Simulation summary

monoclinic NaLiO$_{2}$ (Cm) was studied in HSE (remark: doubtful: the cell and its end members may not have kept one structure), where its energy of mixing from LiO and NaO in the C2/m structure equals 6.917 meV/atom.